C14H17NO3S (space group P2_1, no. 4) by r²SCAN+rVV10 → average net Bader charge per C atom -0.02 e, average net Bader charge per H atom 0.14 e, average net Bader charge per O atom -1.41 e, average net Bader charge per N atom -1.19 e, average net Bader charge per S atom 3.39 e